Simulation summary

Task: estimate the r²SCAN result for ThCo$_2$Ge$_2$ (I4/mmm).
Answer: total magnetic moment per formula unit 1.78 μB